r²SCAN+D3(BJ) predicts that InBiSe (P2$_{1}$/m, no. 11) has a mean distance between the indium site and the 4 closest atoms of 2.730 Å.